{"compound": "CdTl2Br4", "space_group": "P42/mcm, No. 132", "method": "r2SCAN", "cell volume (Z = 2) [Å³]": 484.4}
{"compound": "AlGa5InSb7", "space_group": "R3m, No. 160", "method": "PBEsol", "cell volume (hexagonal axes) [Å³]": 1239, "number of formula units Z": 3}
{"compound": "Mn4Rh2As3", "space_group": "Amm2", "method": "r2SCAN", "cell volume (Z = 2) [Å³]": 273.6}
{"compound": "AlIrBaO6", "space_group": "P312, No. 149", "method": "r2SCAN", "cell volume [Å³]": 127.7, "number of formula units Z": 1, "volume per atom [Å³]": 14.19}